Calculated properties

Q: What does PBEsol+DMFT give for A15 V3Pt?
A: The highest long-lived on-site d-electron moment in the paramagnetic (PM) phase is 0.305 μ_B, the largest instantaneous d-shell magnetic moment is 1.907 μ_B and the quasiparticle mass enhancement is 1.330.